First-principles data

- cubic CaLaB12 (space group Fm-3m): r2SCAN meta-GGA bulk modulus 169 GPa
- rhombohedral Ni2IrPt (space group R-3m): r2SCAN meta-GGA average QTAIM atomic volume of Ni 10.4 Å³, average QTAIM atomic volume of Ir 15.3 Å³, average QTAIM atomic volume of Pt 15.9 Å³
- monoclinic MnPd8Al2 (space group C2/m): r2SCAN meta-GGA ħω_p 4.07 eV, Fermi velocity vF (rms) 4.84 ×10⁵ m/s, ρ0λ product 16.0 ×10⁻¹⁶ Ω m², ħω_p,min 3.78 eV, highest plasma frequency ωp in any direction 4.51 eV, resistivity scaling figure of merit ρλ for the best axis 13.9 ×10⁻¹⁶ Ω m²
- orthorhombic Cr4CoRh (space group Pmma), (2,2) superlattice: r2SCAN meta-GGA (remark: doubtful: the cells may be in different spin or electronic states, so their differences needn't come from the stated change) net magnetization 0.23 Bohr magnetons per atom